Calculated properties

Formula	Functional	Remark	Result
C-H glass (35 at.% H, balance C, 1.858 g/cm3)	r2SCAN+rVV10	a learned potential made the glass	harmonic heat capacity at 100 K 0.210 kJ/(kg K); harmonic heat capacity at 150 K 0.383 kJ/(kg K); harmonic heat capacity at 200 K 0.568 kJ/(kg K); harmonic heat capacity at 250 K 0.758 kJ/(kg K); harmonic heat capacity at 300 K 0.948 kJ/(kg K); harmonic heat capacity at 400 K 1.30 kJ/(kg K)
AlBaOxNy glass (Al:Ba = 61:39, O:N = 83:17)	r2SCAN+rVV10	a learned potential made the glass	harmonic heat capacity at 500 K 0.539 kJ/(kg K); harmonic heat capacity at 600 K 0.560 kJ/(kg K)
Ta0.54Nb0.36Si0.1O2.45 glass	r2SCAN+rVV10	a learned potential made the glass	harmonic heat capacity at 100 K 0.153 kJ/(kg K); harmonic heat capacity at 150 K 0.227 kJ/(kg K); harmonic heat capacity at 200 K 0.284 kJ/(kg K); harmonic heat capacity at 250 K 0.327 kJ/(kg K); harmonic heat capacity at 300 K 0.361 kJ/(kg K); harmonic heat capacity at 400 K 0.405 kJ/(kg K)
amorphous Si55H45 at 2.042 g/cm³	r2SCAN+rVV10	a learned potential made the glass	harmonic heat capacity at 500 K 1.16 kJ/(kg K); harmonic heat capacity at 600 K 1.23 kJ/(kg K)
amorphous Ge26Se43Te31	r2SCAN+rVV10	a learned potential made the glass	harmonic heat capacity at 500 K 0.265 kJ/(kg K); harmonic heat capacity at 600 K 0.267 kJ/(kg K)
Si0.8Al0.2O1.9 glass	r2SCAN+rVV10	a learned potential made the glass	harmonic heat capacity at 500 K 0.978 kJ/(kg K); harmonic heat capacity at 600 K 1.04 kJ/(kg K)
Co0.62B0.29C0.09 glass	r²SCAN	a learned potential made the glass	harmonic heat capacity at 500 K 0.560 kJ/(kg K); harmonic heat capacity at 600 K 0.576 kJ/(kg K)
Ge0.14Sb0.53Se0.33 glass	r2SCAN+rVV10	a learned potential made the glass	harmonic heat capacity at 100 K 0.190 kJ/(kg K); harmonic heat capacity at 150 K 0.218 kJ/(kg K); harmonic heat capacity at 200 K 0.230 kJ/(kg K); harmonic heat capacity at 250 K 0.236 kJ/(kg K); harmonic heat capacity at 300 K 0.239 kJ/(kg K); harmonic heat capacity at 400 K 0.243 kJ/(kg K)
amorphous Ti74Hf19Ba7 oxide	r2SCAN+rVV10	a learned potential made the glass	harmonic heat capacity at 100 K 0.186 kJ/(kg K); harmonic heat capacity at 150 K 0.293 kJ/(kg K); harmonic heat capacity at 200 K 0.378 kJ/(kg K); harmonic heat capacity at 250 K 0.442 kJ/(kg K); harmonic heat capacity at 300 K 0.490 kJ/(kg K); harmonic heat capacity at 400 K 0.551 kJ/(kg K)
amorphous Si85Mg15 oxynitride with 50% N	r2SCAN+rVV10	a learned potential made the glass	harmonic heat capacity at 100 K 0.214 kJ/(kg K); harmonic heat capacity at 150 K 0.372 kJ/(kg K); harmonic heat capacity at 200 K 0.512 kJ/(kg K); harmonic heat capacity at 250 K 0.631 kJ/(kg K); harmonic heat capacity at 300 K 0.730 kJ/(kg K); harmonic heat capacity at 400 K 0.878 kJ/(kg K)
amorphous Sb25As5Te45S25	r2SCAN+rVV10	a learned potential made the glass	harmonic heat capacity at 500 K 0.246 kJ/(kg K); harmonic heat capacity at 600 K 0.247 kJ/(kg K)
amorphous Hf71Al19Zr10 oxynitride with 26% N	r2SCAN+rVV10	a learned potential made the glass	harmonic heat capacity at 100 K 0.120 kJ/(kg K); harmonic heat capacity at 150 K 0.180 kJ/(kg K); harmonic heat capacity at 200 K 0.229 kJ/(kg K); harmonic heat capacity at 250 K 0.267 kJ/(kg K); harmonic heat capacity at 300 K 0.295 kJ/(kg K); harmonic heat capacity at 400 K 0.332 kJ/(kg K)
Sb0.23Se0.77 glass	r2SCAN+rVV10	a learned potential made the glass	harmonic heat capacity at 500 K 0.277 kJ/(kg K); harmonic heat capacity at 600 K 0.278 kJ/(kg K)
As–Te glass (40 at.% As and 60 at.% Te)	r2SCAN+rVV10	a learned potential made the glass	harmonic heat capacity at 100 K 0.184 kJ/(kg K); harmonic heat capacity at 150 K 0.208 kJ/(kg K); harmonic heat capacity at 200 K 0.218 kJ/(kg K); harmonic heat capacity at 250 K 0.224 kJ/(kg K); harmonic heat capacity at 300 K 0.227 kJ/(kg K); harmonic heat capacity at 400 K 0.230 kJ/(kg K)
Hf0.67Si0.27Al0.06O1.97 glass	r2SCAN+rVV10	a learned potential made the glass	harmonic heat capacity at 500 K 0.397 kJ/(kg K); harmonic heat capacity at 600 K 0.414 kJ/(kg K)
Ge0.35Sb0.15S0.5 glass	r2SCAN+rVV10	a learned potential made the glass	harmonic heat capacity at 500 K 0.404 kJ/(kg K); harmonic heat capacity at 600 K 0.408 kJ/(kg K)